DFT results

With r2SCAN + SOC, we obtain for holes in Ca2Pd2Ge (space group Fdd2) (remark: The undoped crystal's own electrons and holes change the coefficient by 10 μV/K or more up to 10²⁰ per cm³ at 300 K, up to 10²¹ at 600 K and up to 10²¹ at 900 K, and the second set's often at heavier doping and lower temperature too. Those values, of which some even have their sign reversed, hang on the overlap, and on giving electrons and holes the same relaxation time. HSE06 gives these bands no gap) a Seebeck coefficient at 600 K and a carrier concentration of 1e+18 cm⁻³ of -9 μV/K, a Seebeck coefficient at 600 K and a carrier concentration of 1e+19 cm⁻³ of -9 μV/K, a Seebeck coefficient at 600 K and a carrier concentration of 1e+20 cm⁻³ of -5 μV/K and a Seebeck coefficient at 600 K and a carrier concentration of 1e+21 cm⁻³ of 31 μV/K.

Calculations on holes in K3(CO3)F (space group R-3c) with r2SCAN + SOC (remark: The holes are so heavy that they may hop rather than move in bands, which the calculation assumes) yield a Seebeck coefficient at 600 K and a carrier concentration of 1e+18 cm⁻³ of 772 μV/K, a Seebeck coefficient at 600 K and a carrier concentration of 1e+19 cm⁻³ of 573 μV/K, a Seebeck coefficient at 600 K and a carrier concentration of 1e+20 cm⁻³ of 375 μV/K and a Seebeck coefficient at 600 K and a carrier concentration of 1e+21 cm⁻³ of 174 μV/K.